1. Ba2S3 in I41md: r2SCAN+rVV10 magnetic moment per formula unit 0.00 μB
2. AcFeO$_3$ (actinium iron oxide) in Imma: r²SCAN magnetic moment per formula unit 0.00 μB
3. Ni(NH$_3$)$_2$Br$_2$ in Cm: r2SCAN+rVV10 magnetic moment per formula unit 0.00 μB
4. Sc$_2$Fe$_2$C$_3$ (scandium iron carbide) in C2/m: r²SCAN magnetic moment per formula unit 0.00 μB
5. Ba7CaAl12GeO24 in R3m: r²SCAN magnetic moment per formula unit 0.00 μB
6. MgZr$_3$Zn$_4$ intermetallic in Im$\bar{3}$m: r²SCAN magnetic moment per formula unit 0.00 μB
7. KCoMn$_2$O$_6$ (potassium cobalt manganese oxide) in P$\bar{3}$1m: r2SCAN+U (remark: the magnetic order is undecided) magnetic moment per formula unit 6.0 μB
8. ScBi$_2$MnO$_6$ (scandium bismuth manganese oxide) in R3: r²SCAN (remark: another spin order may be lower) magnetic moment per formula unit 4.0 μB